Simulation summary

Be3Sn2P4Se [P222] by r²SCAN -> magnetic moment per atom 0.00 μ_B/atom
MnCo2Sn [Fm-3m], -3% biaxial strain in the (001) plane by PBEsol+SOC -> magnetic moment per atom 1.25 μ_B/atom [expt.: unstrained MnCo2Sn (Fm-3m): saturation moment per atom = 1.27 μB]
NaSrCdF6 [P312] by r²SCAN -> magnetic moment per atom 0.11 μ_B/atom
LaPu2O6 [Immm] by r²SCAN -> magnetic moment per atom 0.00 μ_B/atom